DFT results

| Compound | Symmetry | Functional | Result |
|---|---|---|---|
| bismuth gold iodide BiAu3I6 | P-1 | r²SCAN+rVV10 | volume of the conventional unit cell (Z = 1) 371.9 Å³ |
| GeHfTe | P4/nmm | r2SCAN | volume of the unit cell (6 atoms) 142.5 Å³; volume per atom 23.75 Å³ |
| intermetallic Pt2Pd3Cu | P4/mmm | r2SCAN | unit-cell volume (6 atoms) 86.75 Å³ |
| intermetallic PtLi5 | C2/m | optPBE-vdW | unit cell volume 196.0 Å³; number of formula units Z 2; volume per atom 16.33 Å³ |
| lithium silver telluride LiAgTe | F-43m | r2SCAN | cell volume V 286.3 Å³; number of atoms in the cell 12 |
| NiAs-type TiAs | P63/mmc | r2SCAN | volume of the conventional unit cell (Z = 2) 70.48 Å³ |
| intermetallic LiCu3 | Pm-3m | r2SCAN | cell volume (Z = 1) 46.10 Å³ |
| strontium zirconium titanium selenide Sr2ZrTiSe6 | P21/m | r²SCAN+D3 | unit cell volume 493.6 Å³; number of formula units Z 2 |